formula	symmetry	case	theory	remark	result
Al2CuSbSe2	I-4m2, #119	-	GGA-PBEsol	doubtful: the gap is so narrow that the bands may be crossed or inverted	theoretical lowest direct band-gap energy E_dir 0.132 eV
cubic rubidium cadmium fluoride	-	-	DD-r2SCANH	-	theoretical lowest direct band-gap energy E_dir 9.795 eV; median of the energy distribution of optical transitions 20.01 eV
CdMg3SeTe3	Amm2	-	HSE	-	theoretical lowest direct band-gap energy E_dir 2.217 eV; harmonic mean of the directional hole effective masses 0.405 m_e
K4Cd4As2BiSb	I4mm, #107	lattice fixed to that of K4Mg4As2BiSb	r2SCANh	-	theoretical lowest direct band-gap energy E_dir 0.852 eV
Cs2WO4 (cesium tungstate)	I-42m, #121	-	HSE	-	theoretical lowest direct band-gap energy E_dir 5.617 eV
LiSrSeF	P4/nmm, #129	-	HSE	-	theoretical lowest direct band-gap energy E_dir 4.134 eV
AsFCl2	Cm, #8	-	TASK	-	theoretical lowest direct band-gap energy E_dir 4.895 eV
RuYRbH6	F-43m, #216	lattice fixed to that of KYRuH6	r²SCAN	-	theoretical lowest direct band-gap energy E_dir 2.631 eV